{"formula": "tetragonal As1 Fe1 K1", "sg": "P4/nmm", "xc": "PBEsol", "unit cell volume (Z = 2) [Å³]": 152.2, "volume per atom [Å³]": 25.38}
{"formula": "silicon", "xc": "vdW-DF3-opt2", "unit cell volume (8 atoms) [Å³]": 162.0}
{"formula": "tetragonal Al4 P5 Sc1", "sg": "I-4", "xc": "r2SCAN+SOC", "unit cell volume (20 atoms) [Å³]": 432.2, "volume per atom [Å³]": 21.61}
{"formula": "Ca2N", "sg": "R-3m", "xc": "optB88-vdW", "unit cell volume (hexagonal axes) [Å³]": 210.8, "number of atoms in the cell": 9}
{"formula": "S8I", "sg": "P-1", "xc": "r2SCAN+D4", "unit cell volume (Z = 2) [Å³]": 528.3}
{"formula": "CuNiBi2In8", "sg": "I4/mmm", "xc": "PBEsol", "unit cell volume (Z = 2) [Å³]": 606.1, "volume per atom [Å³]": 25.26}
{"formula": "NbCr8", "sg": "I4/mmm", "xc": "PET-OMat-S (machine-learned potential)", "unit cell volume [Å³]": 222.2, "number of formula units Z": 2}
{"formula": "tetragonal Ag1 Al3 Hg4", "sg": "P4/mmm", "xc": "PET-MAD-S 1.6 (machine-learned potential)", "unit cell volume [Å³]": 157.1, "number of formula units Z": 1}